Computed values

Compound & Symmetry & Functional & Remark & Result \\
\hline
orthorhombic LaGaO3 & Pnma, orthorhombic & r2SCAN meta-GGA & - & cell volume 237.2 Å³; number of formula units Z 4 \\
KMn2NS & I4mm, tetragonal & r2SCAN+rVV10 & - & cell volume (10 atoms) 178.3 Å³ \\
HgMgSe2 & P3m1 & MACE-MPA-0 (machine-learned potential) & - & cell volume 116.3 Å³; number of atoms in the cell 4 \\
Cd4SeS3 & Amm2 & MACE-MPA-0 (machine-learned potential) & - & cell volume (16 atoms) 458.3 Å³ \\
Mg16Sn15SiO48 & R3, rhombohedral & r2SCANh & - & cell volume (hexagonal axes, 240 atoms) 2647 Å³; volume per atom 11.03 Å³ \\
Mo2CoNi2Si4 & P-3m1 & PET-OMat-S (machine-learned potential) & - & cell volume (Z = 1) 126.9 Å³ \\
SrClF3 & P-6m2, hexagonal & PBE0 & - & cell volume 96.50 Å³; number of atoms in the cell 5 \\
GdRu2 & P63/mmc, hexagonal & revPBE+D3 & - & cell volume (Z = 4) 207.2 Å³ \\
Sr2TiNbO6 & P4/mmm, tetragonal & MACE-MPA-0 (machine-learned potential) & - & cell volume (10 atoms) 129.9 Å³ \\
InAlSb2 & I-42d & PET-OMAD-S (machine-learned potential) & - & cell volume 506.7 Å³; number of formula units Z 4 \\
β-Sn & - & GFN1-xTB (tight binding) & - & cell volume (4 atoms) 88.91 Å³ \\
Nb4C5 & I4/m, tetragonal & DFT (PBE) & - & cell volume 218.7 Å³; number of formula units Z 2 \\
MnGe2 & Fmmm & r2SCAN meta-GGA & doubtful & cell volume 187.4 Å³; number of atoms in the cell 12; volume per atom 15.62 Å³ \\
LiInTe2 & Pnnm & PET-OMAD-S (machine-learned potential) & - & cell volume 213.3 Å³; number of formula units Z 2 \\
Hf2IrRhCo2Ga2 & P-4m2, tetragonal & BEEF-vdW & - & cell volume (Z = 1) 120.3 Å³ \\
anti-NiAs-type NbN & - & HSE12 & - & cell volume 41.64 Å³; number of formula units Z 2; volume per atom 10.41 Å³ \\